First-principles data

tetragonal WPtCu in P4/nmm, no. 129 was studied in AM05, where its volume of the conventional unit cell equals 83.68 Å³ and its number of atoms in the cell equals 6.